Simulation summary

Crystal; Symmetry; Functional; Calculated band gap Eg [eV]
potassium cobalt bromide (K₆Co₃Br₁₄); P3; r2SCAN+U+rVV10; 0.00